GaAlNP in R3m, +1% biaxial strain in the (0001) plane, other dimensions held by HSE → calculated Eg 0.00 eV
Ba3Mn2IrO9 in R-3m by HSE → calculated Eg 1.52 eV
Cu₂VO₃(AsO₄) in Cm by r²SCAN → calculated Eg 1.33 eV
Co₄Au₅In in P4/mmm, in the Co₄Pt₅In lattice by GGA-PBEsol → calculated Eg 0.00 eV
Mg3ZnSi2O8 in R-3m by DD-RSH-CAM+SOC → calculated Eg 8.12 eV
Hf₂RuPdAs₂ in I4̄2d by evGW0@PBEsol → calculated Eg 0.48 eV
C18H8Ag3N3O3 in C2/c by r2SCAN+rVV10 → calculated Eg 2.13 eV
Nb₅V in Cmmm by r²SCAN → calculated Eg 0.00 eV
Na2Se2O7 in P-1 by GW (G0W0@r2SCAN) → calculated Eg 7.00 eV
NiAl₂ZrN₄ in Pc by r²SCAN → calculated Eg 0.35 eV
ZnInF3 in Pm-3m by r²SCAN → calculated Eg 2.98 eV
ordered GaP₀.₇₅Sb₀.₂₅ in I4̄2m by TASK → calculated Eg 1.83 eV